Calculated properties

ZnSc3N (Cmcm, No. 63); DFT-HSE06; calculated band gap: 0.0 eV